Simulation summary

MgCdSi2As4 [I-4, no. 82], Sm_Cd / r2SCAN with HSE06 band edges / zero-phonon transition energy for hole capture by the q = 0 defect 1.65 eV / relaxation energy for hole capture in charge state 0 0.29 eV / ⟨ħω⟩ (h⁺ capture, initial q = 0) 15 meV / classical hole capture barrier from the configuration coordinate diagram (initial charge 0) 1.58 eV / vertical emission energy for radiative hole capture by the 0 state 1.36 eV / 300 K emission peak width (FWHM) for capture of a VBM hole by the 0 charge state 0.29 eV
tetragonal BaWO4, N_O / r2SCAN with HSE06 band edges / ZPL energy for electron capture by the 0 charge state 3.62 eV / relaxation energy for electron capture in charge state 0 0.90 eV / average phonon energy for electron capture in charge state 0 70 meV / S (Huang–Rhys, lower bound) for e⁻ capture at q = 0 12.9 / free-to-bound emission peak (radiative electron capture, initial q = 0) 2.72 eV
Cu2ZnSnS4 [I-42m, no. 121], Sn_Zn / r2SCAN with HSE06 band edges (remark: further charges may be stable) / ZPL energy for electron capture by the +2 charge state 0.62 eV / relaxation energy for electron capture in charge state +2 0.42 eV / average phonon energy for electron capture in charge state +2 28 meV / S (Huang–Rhys, lower bound) for e⁻ capture at q = +2 14.8 / classical barrier for electron capture by multiphonon emission at a center of charge +2 0.02 eV
CsPrS2 [R-3m, no. 166], Pr_i / r2SCAN+rVV10 with HSE06 band edges / zero-phonon transition energy for hole capture by the q = +2 defect 2.11 eV / relaxation energy for hole capture in charge state +2 0.30 eV / ⟨ħω⟩ (h⁺ capture, initial q = +2) 28 meV / lower bound to the Huang-Rhys S factor for hole capture at a centre in charge state +2 10.9 / classical hole capture barrier from the configuration coordinate diagram (initial charge +2) 2.67 eV / vertical emission energy for radiative hole capture by the +2 state 1.80 eV
Ca2VO4Cl [Pbcm, no. 57], Si_V / r2SCAN with HSE06 band edges (remark: further charges may be stable) / ZPL energy for electron capture by the 0 charge state 3.30 eV / relaxation energy for electron capture in charge state 0 1.34 eV / average phonon energy for electron capture in charge state 0 59 meV / S (Huang–Rhys, lower bound) for e⁻ capture at q = 0 22.6 / classical barrier for electron capture by multiphonon emission at a center of charge 0 0.72 eV / free-to-bound emission peak (radiative electron capture, initial q = 0) 1.96 eV
altaite (PbTe), Pb_i / r2SCAN+rVV10 with HSE06 band edges (remark: further charges may be stable) / zero-phonon transition energy for hole capture by the q = 0 defect 0.88 eV / relaxation energy for hole capture in charge state 0 0.21 eV / ⟨ħω⟩ (h⁺ capture, initial q = 0) 9 meV / classical hole capture barrier from the configuration coordinate diagram (initial charge 0) 0.56 eV / vertical emission energy for radiative hole capture by the 0 state 0.68 eV / 300 K emission peak width (FWHM) for capture of a VBM hole by the 0 charge state 0.24 eV
orthorhombic BaSi2 [Pnma, no. 62], N_Si, site 4c at 0.2 0.25 0.47 / r2SCAN with HSE06 band edges (remark: further charges may be stable) / zero-phonon transition energy for hole capture by the q = -1 defect 1.10 eV / relaxation energy for hole capture in charge state -1 0.48 eV / vertical emission energy for radiative hole capture by the -1 state 0.61 eV / 300 K emission peak width (FWHM) for capture of a VBM hole by the -1 charge state 0.38 eV
TlVO(SO4)2 [P212121, no. 19], F_O, site 4a at 0.21 0.23 0.62 / r2SCAN with HSE06 band edges (remark: further charges may be stable) / zero-phonon transition energy for hole capture by the q = 0 defect 1.65 eV / relaxation energy for hole capture in charge state 0 0.79 eV / ⟨ħω⟩ (h⁺ capture, initial q = 0) 85 meV / classical hole capture barrier from the configuration coordinate diagram (initial charge 0) 0.24 eV / vertical emission energy for radiative hole capture by the 0 state 0.86 eV / 300 K emission peak width (FWHM) for capture of a VBM hole by the 0 charge state 0.63 eV